Simulation summary

Mn6ScSi6 (P6/mmm); r2SCAN; cell volume V: 168.7 Å³; number of atoms in the cell: 13
V2GaAlO8 (C2/m); PBEsol; cell volume V (24 atoms): 267.5 Å³
InC (P6_3/mmc); PBEsol; cell volume V (4 atoms): 63.45 Å³; volume per atom: 15.86 Å³
olivine lithium ferrophosphate; rev-vdW-DF2; cell volume V (28 atoms): 289.8 Å³
AuNaTeSe2 (C2/c); r2SCAN; cell volume V: 558.2 Å³; number of formula units Z: 4
panichiite (ammonium chlorostannate); r²SCAN+rVV10; cell volume V (Z = 4): 1015 Å³; volume per atom: 14.93 Å³
ScSiS3 (P-31m); LDA; cell volume V: 200.5 Å³; number of formula units Z: 2
Bi2K2RbFr3 (P3m1); PET-MAD-S 1.6 (machine-learned potential); cell volume V: 423.0 Å³; number of formula units Z: 1; volume per atom: 52.88 Å³
rhombohedral cadmium titanium oxide; PBE; cell volume V (hexagonal axes): 365.7 Å³; number of formula units Z: 6
Cu4Ni3Ru (Cmm2); PBEsol; cell volume V (Z = 2): 180.5 Å³; volume per atom: 11.28 Å³
Ag2GaAlS4 (Ama2); PET-MAD-S 1.6 (machine-learned potential); cell volume V: 690.2 Å³; number of atoms in the cell: 32
Ti2Ni4ZnAl (P-3m1); LDA; cell volume V: 99.31 Å³; number of formula units Z: 1; volume per atom: 12.41 Å³
SnZnCa (P6_3mc); PBEsol; cell volume V (6 atoms): 136.9 Å³
InRuMg2 (P6_3/mmc); MACE-MPA-0 (machine-learned potential); cell volume V: 159.3 Å³; number of formula units Z: 2
CaS2 (calcium disulfide) (I4/mcm); r2SCAN; cell volume V (Z = 4): 251.5 Å³; volume per atom: 20.96 Å³
Li8PbO6 (octalithium plumbate) (R-3); r2SCAN; cell volume V (hexagonal axes, Z = 3): 412.6 Å³
Cd4Mg2S3Se3 (P3m1); r2SCAN; cell volume V: 315.3 Å³; number of formula units Z: 1
In3Al2N4Sb (R3m); HSE06; cell volume V (hexagonal axes): 490.6 Å³; number of formula units Z: 3; volume per atom: 16.35 Å³
Pd2Ti2GeSi (Pmc2_1); r2SCAN; cell volume V (12 atoms): 181.0 Å³
scheelite calcium tungsten oxide; rev-vdW-DF2; cell volume V: 312.7 Å³; number of formula units Z: 4
Rb2Ge2O3 (I213); r²SCAN+rVV10; cell volume V (28 atoms): 554.7 Å³; volume per atom: 19.81 Å³
Be2CuF6 (C2/c); r2SCAN; cell volume V (36 atoms): 654.1 Å³
BiSbBr6 (C2); PET-MAD-S 1.6+D3(BJ) (machine-learned potential); cell volume V: 547.9 Å³; number of formula units Z: 2
Se2I2 (diselenium diiodide) (Aea2); r²SCAN+rVV10; cell volume V: 552.2 Å³; number of formula units Z: 4; volume per atom: 34.51 Å³
AuSrSb (Amm2); LDA; cell volume V (Z = 2): 162.1 Å³
KLiYF5 (KLYF) (P2_1/c); r2SCAN; cell volume V (Z = 8): 875.5 Å³; volume per atom: 13.68 Å³
MgCa3F8 (Pm-3m); PBE; cell volume V (12 atoms): 156.7 Å³
Cs2RuOs(CN)6 (Fm-3m); r²SCAN+rVV10; cell volume V: 1116 Å³; number of atoms in the cell: 64
Nb3Ti3Ge4 (Amm2); r2SCAN; cell volume V (Z = 2): 326.1 Å³
zinc-blende SiGe (F-43m); GFN1-xTB (tight binding); cell volume V: 185.2 Å³; number of formula units Z: 4; volume per atom: 23.15 Å³
Fe3VTa2 (P6_3/mmc); r2SCAN (remark: doubtful); cell volume V: 165.3 Å³; number of formula units Z: 2
BiSb (bismuth antimonide) (P4/mmm); r²SCAN+rVV10; cell volume V: 63.08 Å³; number of formula units Z: 1